Simulation summary

At the GFN1-xTB (tight binding) level, AsIn2P (Pm, no. 6) shows a cell volume of 327.0 Å³, a number of formula units Z of 3 and a volume per atom of 27.25 Å³.
According to r2SCAN, WC-type vanadium mononitride has a cell volume (Z = 1) of 16.96 Å³.
According to vdW-DF-cx, B2 AlSc has a cell volume (Z = 1) of 37.72 Å³.
At the vdW-DF-cx level, lanthanum gallate (LaGaO3) (Imma, no. 74) shows a cell volume (20 atoms) of 238.3 Å³.